Calculated properties

CsK₃Ag₂Sb₂ in Pm, no. 6
functional: r2SCAN+rVV10
conduction-band effective mass: 0.37 m₀

Ca4MgF10 in I4/m, holes
functional: r2SCAN + spin-orbit coupling
Seebeck coefficient at 600 K and a carrier concentration of 1e+18 cm⁻³: 822 μV K⁻¹
Seebeck coefficient at 600 K and a carrier concentration of 1e+19 cm⁻³: 624 μV K⁻¹
Seebeck coefficient at 600 K and a carrier concentration of 1e+20 cm⁻³: 426 μV K⁻¹
Seebeck coefficient at 600 K and a carrier concentration of 1e+21 cm⁻³: 232 μV K⁻¹

Cs₄MnGe₃Br₁₂ in Im-3m, no. 229
functional: r2SCAN+U+rVV10
Mn–Br nearest-neighbor distance: 2.68 Å
Ge–Br nearest-neighbor distance: 2.73 Å
Cs–Br nearest-neighbor distance: 3.87 Å

ZrS2 in R-3m
functional: GW (G0W0 from r2SCAN)
calculated Eg (direct): 2.65 eV
quasiparticle weight at the valence band maximum: 0.75
Z_CBM: 0.76
calculated band-gap energy (incl. SOC): 1.88 eV
calculated smallest same-k valence-to-conduction gap with SOC: 2.63 eV
measured: ZrS2 (C6, P-3m1): band gap 1.68 eV (indirect)